Simulation summary

compound & space group & functional & remark & ΔE$_{f}$ [eV atom⁻¹] \\
\hline
SrMo$_{2}$O$_{5}$ & P3m1 & DFT (r2SCAN) & - & -2.4 \\
ErPt$_{3}$Al$_{5}$ & Pnma & DFT (r2SCAN) & - & -1.1 \\
Mg$_{2}$HgZn$_{2}$Se$_{5}$ & I$\bar{4}$m2 & r²SCAN-L & doubtful: it includes the strain energy of another functional's geometry & -0.9 \\
YbMn2Ge2 & I4/mmm & DFT (r2SCAN) & - & -0.6 \\
LaAuTe$_{2}$ & Pnnm & SevenNet-l3i5 (machine-learned potential) & doubtful: it relaxed to a cell whose proportions differ from the given one's by over 8% & -1.0 \\
Pd5Sn2 & Ibam & hybrid DFT (HSE06) & doubtful: it includes the strain energy of another functional's geometry & -0.7 \\
KCuRe$_{2}$O$_{8}$ & P$\bar{3}$ & DFT (r2SCAN) & - & -1.7 \\
Heusler Pd$_{2}$ZrAl & Fm$\bar{3}$m & r²SCAN+D4 & - & -0.8 \\